First-principles data

According to HSE06, orthorhombic CrPt4V in Pmmm ([010] axis strained uniaxially by -3%) has a calculated band-gap energy of 0.00 eV.
According to HSE06, orthorhombic H4PdSr in Immm (sheared by +1.5% between the [001] and [100] axes) has a calculated band-gap energy of 2.34 eV.
According to r2SCAN, hexagonal Hf6PtSe2 in P-62m has a calculated band-gap energy of 0.00 eV.
According to r2SCAN, monoclinic Ba4O10Rh3 in P2_1/c has a calculated band-gap energy of 0.00 eV.
According to DD-PBE0, hexagonal ordered Rb0.5Cs0.5InSe2 in P-6m2 (lattice fixed to that of RbCsSc2Se4) has a calculated band-gap energy of 2.27 eV.
At the HSE06 level, wurtzite magnesium selenide in P6_3mc shows a calculated band-gap energy of 3.69 eV. As measured, MgSe (zinc blende, F-43m) has a band gap of 4.05 eV (300 K).
According to HSE06, Ir2PdGa3 in P4/mmm has a calculated band-gap energy of 0.00 eV.
At the HSE06 level, triclinic CN2Nb2W2 in P1 shows a calculated band-gap energy of 0.00 eV.
At the HSE06 level, trigonal GeO6PbSb in P-31c shows a calculated band-gap energy of 0.00 eV.
At the HSE06 level, monoclinic C2NdPa in P2/m (remark: 4f levels left out) shows a calculated band-gap energy of 0.00 eV.
At the r2SCAN+U level, pyroxene CoGe2O6Sr shows a calculated band-gap energy of 2.77 eV.
At the HSE06 level, MgBe2ZnSe3S in Cm shows a calculated band-gap energy of 3.55 eV.
At the HSE06 level, orthorhombic LiZnVO4 (lithium zinc vanadate) in Imma shows a calculated band-gap energy of 4.26 eV.
According to r2SCAN, Sc2S3-type lutetium(III) selenide has a calculated band-gap energy of 1.63 eV.
According to HSE06, orthorhombic AgInSTe in I2_12_12_1 has a calculated band-gap energy of 1.20 eV.
At the HSE06 level, orthorhombic NiO9P2TiZn in Pnma shows a calculated band-gap energy of 4.78 eV.
At the HSE06 level, C12H8CuMo3N4O11 in P-1 shows a calculated band-gap energy of 3.75 eV.
According to r2SCAN, tetragonal AgGe4Sr2Zn3 in P-4m2 has a calculated band-gap energy of 0.00 eV.
According to RS-DDH, trigonal ordered Cs1.5Na0.5Mo0.5W0.5O4 in P3m1 ((0001) plane strained biaxially by +0.5%) has a calculated band-gap energy of 7.92 eV.
At the HSE06 level, tetragonal CrCs2F6I in I4/mmm shows a calculated band-gap energy of 3.01 eV.
At the r2SCAN level, tetragonal GaNb2Pt in P4/mmm shows a calculated band-gap energy of 0.00 eV.
According to HSE06, cubic Cs2B12Cl12 (cesium dodecachlorododecaborate) in Fm-3 has a calculated band-gap energy of 4.77 eV.
At the r2SCAN+rVV10 level, Sc2SnO5 in Cmcm shows a calculated band-gap energy of 4.25 eV.
At the OFR2 level, tetragonal ordered TiPtNiIn0.5Al0.5 in P-4m2 ([001] axis strained uniaxially by +0.5%) shows a calculated band-gap energy of 0.00 eV.
At the HSE06 level, hexagonal Ca10F2O24P3V3 in P-6 shows a calculated band-gap energy of 5.53 eV.
According to HSE06, rhombohedral Sb in R-3m (+1.5% biaxial strain in the (10-10) plane) has a calculated band-gap energy of 0.00 eV. When unstrained Sb (amorphous) is measured, the band gap is 0.1 eV.
According to r2SCAN+rVV10, Bi6MnSe10 in R-3m has a calculated band-gap energy of 0.69 eV.
At the HSE06 level, Ag2NbV2S6 in P-1 shows a calculated band-gap energy of 0.79 eV.
According to PBEsol, tetragonal Fe3O8Pb2Y in P4/mmm has a calculated band-gap energy of 0.00 eV.
At the LDA level, TlTaF6 in R-3 shows a calculated band-gap energy of 4.92 eV.
At the HSE06 level, tetragonal NbPS6 in I4_1/acd shows a calculated band-gap energy of 1.27 eV.
At the HSE06 level, trigonal BiInS2 in P3m1 shows a calculated band-gap energy of 0.00 eV.